First-principles data

DFT (LDA) run on Br2Ca4I2Si in P-42m, No. 111 finished: unit-cell volume (9 atoms) = 324.4 Å³
DFT (r2SCAN) run on HfTiSn in P-62m finished: unit-cell volume (Z = 3) = 183.6 Å³, volume per atom = 20.40 Å³
DFT (PBEsol) run on BaHgZn2 in R3m, No. 160 finished: unit-cell volume (hexagonal axes) = 307.3 Å³, number of formula units Z = 3
MACE-MPA-0 (machine-learned potential) run on Sr3Al2P4 in C2/c finished: unit-cell volume (Z = 4) = 898.3 Å³, volume per atom = 24.95 Å³
MS-B86bl run on Ir2Si in P-62m, No. 189 finished: unit-cell volume = 123.9 Å³, number of formula units Z = 3
hybrid DFT (HSE06) run on Cd2PPbSb3Sn in P1, No. 1 finished: unit-cell volume = 264.3 Å³, number of atoms in the cell = 8
DFT (r2SCAN) run on NiRu in P4/mmm, No. 123 finished: unit-cell volume = 24.09 Å³, number of formula units Z = 1, volume per atom = 12.04 Å³
WC run on BaO6TeW in P3, No. 143 finished: unit-cell volume = 146.0 Å³, number of atoms in the cell = 9
DFT (r2SCAN) run on MnP4 in Cc, No. 9 finished: unit-cell volume (Z = 8) = 580.0 Å³
DFT (r2SCAN) run on O5V2 in C2/m, No. 12 finished: unit-cell volume = 365.4 Å³, number of atoms in the cell = 28
PBEsol+D3(BJ) run on AgAlTe2 in P42/m finished: unit-cell volume = 232.3 Å³, number of formula units Z = 2
BEEF-vdW run on CGe3Si6Sn2 in C2, No. 5 finished: unit-cell volume = 511.9 Å³, number of formula units Z = 2, volume per atom = 21.33 Å³
DFT (r2SCAN) run on AlB2-type B2Zr in P6/mmm, No. 191 finished: unit-cell volume (3 atoms) = 30.84 Å³, volume per atom = 10.28 Å³
PET-OMat-S (machine-learned potential) run on Al6S7 in P21/m finished: unit-cell volume (Z = 2) = 484.2 Å³
DFT (PBEsol) run on Cl6PtRa in R-3m, No. 166 finished: unit-cell volume (hexagonal axes) = 617.0 Å³, number of formula units Z = 3
DFT (r2SCAN) run on CaP4Ru6 in P-6m2, No. 187 finished: unit-cell volume = 153.1 Å³, number of formula units Z = 1, volume per atom = 13.92 Å³
r2SCAN+rVV10 run on BrIrTe in F-43m, No. 216 finished: unit-cell volume (Z = 16) = 1296 Å³, volume per atom = 27.00 Å³
DFT (r2SCAN) run on AuSnY in P63mc, No. 186 finished: unit-cell volume = 141.2 Å³, number of atoms in the cell = 6, volume per atom = 23.54 Å³
rMS-RPBEl run on AsIn3NP in P3m1, No. 156 finished: unit-cell volume (Z = 1) = 141.4 Å³
AM05 run on Sc2O3 in P63/mmc finished: unit-cell volume = 121.5 Å³, number of atoms in the cell = 10
HSE12 run on La2MnO4 in I4/mmm finished: unit-cell volume (Z = 2) = 200.9 Å³
DFT (PBEsol) run on V5Au in P2/m (remark: doubtful: it relaxed to a cell whose proportions differ from the given one's by over 8%) finished: unit-cell volume = 81.22 Å³, number of atoms in the cell = 6
hybrid DFT (HSE06) run on CCdNb2 in P63/mmc, No. 194 finished: unit-cell volume (8 atoms) = 125.1 Å³
DFT (r2SCAN) run on CuIn3P2S2 in Fmm2, No. 42 finished: unit-cell volume (32 atoms) = 753.9 Å³